Simulation summary

hybrid DFT (HSE06) run on Ag2InAlSe4 (I-4) finished: N_v*K* (electrons, HSE06) = 0.9, effective mass m* of electrons along the axis of smallest mass from the HSE06 hybrid functional = 0.15 mₑ, maximum eigenvalue of the electron effective mass tensor at the HSE06 level = 0.15 mₑ, smallest HSE06 direct gap between the first and second conduction bands near the band edge = 1.86 eV, assured electron complexity factor (HSE06) = 0.9, assured m*_DOS,e (HSE06) = 0.14 mₑ